## Nb2RuIr3 in P2/m
PBEsol+DMFT results
electronic heat capacity coefficient γ: 6.786 mJ/(mol K²)